Computed values

formula & symmetry & case & theory & remark & result & observed \\
\hline
Cu$_{3}$Pd$_{4}$Sn$_{2}$ & C2/m & biaxially strained by -1% in the (100) plane & r2SCAN+D3(BJ)-ATM & - & mean density of states in a window of roughly ±0.2 eV centred on E$_{F}$ 0.266 states/eV per atom; energy relative to the unstrained structure 2.360 meV atom⁻¹; mean biaxial stress (tension positive) -2.414 GPa & - \\
rhombohedral BaBiO$_{3}$(0001) surface & - & outermost layer a half layer of Bi, subsurface BaO$_{3}$ & r2SCAN & - & out-of-plane displacement of outer bismuth atoms (positive away from the slab centre) -0.19 angstrom & - \\
F$_{15}$Ga$_{3}$In$_{14}$O$_{8}$Pt$_{2}$ & R$\bar{3}$ & - & r2SCAN shifted to the HSE06 gap & - & refractive index at 589 nm (E ⊥ c) 2.34; refractive index n$_{c}$ at 589 nm 2.31 & - \\
O$_{4}$ScY & Cm & - & r2SCAN+rVV10 & - & calculated largest spacing between adjacent energy levels near the Fermi level 4.101 eV; calculated electronic gap between occupied and empty levels 4.101 eV & - \\
LiZn2GaS4 & I-42m & - & PBEsol & - & min. optical phonon freq. at Γ (imag. as negative) 98.38 cm^-1; mean clamped-ion dielectric constant 5.572; orientationally averaged refractive index in the long-wavelength limit 2.360; signed birefringence (n$_{ε}$ − n$_{ω}$) 0.029 & - \\
Au$_{4}$HfY & P4/mmm & - & r2SCAN & - & B$_{0}$ 139 GPa & - \\
Sc2MgRh & Fm-3m & - & r2SCAN & - & occupation n_3d per Sc atom 1.9; Sc 3d-band center vs. E$_{F}$ (occupied states) -1.69 eV; occupation n_4d per Rh atom 8.4; Rh 4d-band center vs. E$_{F}$ (occupied states) -2.56 eV & - \\
B$_{2}$O$_{6}$TiZn & P2$_{1}$/c & point defect $\mathrm{F_{O}}$, Wyckoff position 4e (0.06, 0.67, 0.9), at the chemical potential limit most favorable to the defect & r2SCAN with HSE06 band edges & further charges may be stable & formation energy with the Fermi level at midgap -0.64 eV & - \\
tetragonal copper zinc germanium sulfide (110)/cubic lead sulfide (110) junction & - & - & r2SCAN+rVV10 & - & work per unit area to separate the interface into two free surfaces 0.738 J m-2; minimum atom–atom distance between film and substrate 2.17 angstrom; interfacial dipole shift 0.493 eV & - \\
Al2BP3 & I-4m2 & - & AM05 & - & calculated minimum direct energy gap 0.937 eV & - \\
Y2Rh2Sn3 & C2/m & - & r2SCAN & - & imaginary part of the interband dielectric function at 0.5 eV 33; imaginary part of the interband dielectric function at 0.75 eV 29; imaginary part of the interband dielectric function at 1 eV 28; imaginary part of the interband dielectric function at 1.25 eV 29; imaginary part of the interband dielectric function at 1.5 eV 24; imaginary part of the interband dielectric function at 2 eV 18 & - \\
Nb$_{3}$PdTa$_{2}$ & Cmmm & - & MACE-MPA-0 (machine-learned potential) & - & V/N 18 Å³ per atom & - \\
α-SSn & - & - & LAK & - & hole conductivity effective mass (directional harmonic mean) 0.602 m0 & hole mass = 0.95 m_e (orthorhombic, density-of-states) \\
I$_{5}$MnTl$_{2}$ & P1 & - & r2SCAN+U+rVV10 & - & distance between the nearest manganese and iodine atoms 2.68 angstrom; minimum I–I interatomic distance 3.28 angstrom; distance between the nearest thallium and iodine atoms 3.35 angstrom & - \\
Mo$_{8}$Nb$_{2}$V & P1 & - & r2SCAN & - & density of states at the Fermi level 0.50 per eV per atom & - \\
Rb$_{2}$Se$_{2}$Te & Imm2 & - & r2SCAN+rVV10 & - & rubidium electric field gradient (V$_{zz}$) -1.08 ×10²¹ V/m²; EFG asymmetry parameter η at the Rb site 0.73; size of the Rb NMR quadrupolar coupling C$_{Q}$ 3.49 MHz; highest ν$_{NQR}$(Rb) 1.89 MHz; tellurium electric field gradient (V$_{zz}$) -112 ×10²¹ V/m²; EFG asymmetry parameter η at the Te site 0.00 & - \\
O$_{2}$Pb & C2/m & uniaxial strain ∥ [010]: +2% & r2SCAN & - & min. optical phonon freq. at Γ (imag. as negative) 76.25 cm^-1 & - \\
Au$_{2}$La & I4$_{1}$/amd & - & r2SCAN & - & λ at the reflectance dip 690 nm; minimum reflectance of the dip 48 % & - \\
CsEuSiS4 & P212121 & at 600 K & r2SCAN+rVV10 & - & size of cubic forces relative to harmonic forces in per cent for classical thermal motion 28; Γ$_{4ph}$ as a percentage of Γ$_{total}$ for heat-carrying phonons 17; coherence contribution to lattice thermal conductivity in percent 25 & - \\
AlCo$_{2}$GaPd$_{2}$Re$_{2}$ & P$\bar{4}$m2 & - & PBEsol+DMFT & - & maximum long-time d-shell magnetic moment in the paramagnetic phase 0.621 μB; highest instantaneous on-site magnetic moment of the d electrons 1.546 μB; quasiparticle mass enhancement 1.454 & - \\
KRhSe$_{2}$ & R3m & - & mBEEF & - & V/N 23 Å³ per atom & - \\
SiTa$_{2}$ & I4/mcm & - & PBEsol & - & crystal density 13.65 g/cm³; formation energy ΔE$_{cp}$ relative to the most competing phases -2 meV atom⁻¹; total density of states (TDOS) at E$_{F}$ 0.51 per eV per atom & density = 13.5 g/cm³ (C16) \\
CsCuO & Cmcm & - & r2SCAN+rVV10 & - & phonon cutoff frequency 657 cm^-1; highest LO phonon frequency at Γ 657 cm^-1; mean phonon frequency 211 cm^-1; Debye temperature from the mean phonon frequency 405 K; largest phonon band gap 200 cm^-1; energy of zero-point lattice vibrations 39.3 meV atom⁻¹ & - \\
CaNb2O6 & Pbcn & (010) surface & PBEsol & - & surface ionization potential (IP) 7.3 eV & - \\